First-principles data

formula & symmetry & theory & result \\
\hline
thallium copper fluoride Tl2CuF4 & C2/m, No. 12 & r²SCAN & volume of the unit cell 235.5 Å³; number of formula units Z 2 \\
Ag-Au-Pd-Sn compound AgAuPdSn & P3m1, No. 156 & GGA-PBEsol & volume of the unit cell 71.85 Å³; number of formula units Z 1 \\
lanthanum cobalt manganite (La2CoMnO6) & P2_1/c, No. 14 & HSE & volume of the unit cell (Z = 2) 235.0 Å³ \\
Ag-Al compound AgAl6 & C2/m, No. 12 & EAM (force field) & volume of the unit cell (Z = 2) 232.7 Å³ \\
lanthanum bismuth oxide La3Bi3O11 & Pn-3, No. 201 & r²SCAN & volume of the unit cell (68 atoms) 1017 Å³; volume per atom 14.96 Å³ \\
C28H28N2NiO2S4 & P-1, No. 2 & r2SCAN+rVV10 & volume of the unit cell 663.7 Å³; number of atoms in the cell 65; volume per atom 10.21 Å³ \\
magnesium metavanadate (MgV2O6) & C2/m, No. 12 & GGA-PBEsol & volume of the unit cell 237.0 Å³; number of atoms in the cell 18 \\
Cu-Sn compound Cu8Sn & I4/mmm, No. 139 & GGA-PBEsol & volume of the unit cell (Z = 2) 223.6 Å³ \\
Gd2Ni5Si4 & C2/m & PBE+U & volume of the unit cell 332.9 Å³; number of formula units Z 2 \\
ordered Ge0.1Si0.9 & R3m, No. 160 & SevenNet-0 (machine-learned potential) & volume of the unit cell (hexagonal axes) 620.5 Å³; number of atoms in the cell 30 \\
Eu-Ag-Sn compound Eu3Ag8Sn3 & Pnnm, No. 58 & PBE+U & volume of the unit cell (28 atoms) 674.0 Å³ \\
Na4MgNiTi2O8 & P4/mmm, No. 123 & r2SCAN+U & volume of the unit cell (Z = 1) 165.9 Å³; volume per atom 10.37 Å³ \\
ScAg3AsPO8 & Cm, No. 8 & GGA-PBEsol & volume of the unit cell (Z = 2) 362.9 Å³ \\
strontium aluminum titanium oxide SrAl2TiO6 & I-42m, No. 121 & MACE-MPA-0 (machine-learned potential) & volume of the unit cell 205.0 Å³; number of formula units Z 2 \\
Hg5S3SeTe & R3m, No. 160 & r2SCAN+D3(BJ)-ATM & volume of the unit cell (hexagonal axes) 844.0 Å³; number of formula units Z 3; volume per atom 28.13 Å³ \\
Sc-Hf-Al compound ScHf3Al12 & P4mm, No. 99 & MACE-MPA-0 (machine-learned potential) & volume of the unit cell 271.9 Å³; number of atoms in the cell 16; volume per atom 16.99 Å³ \\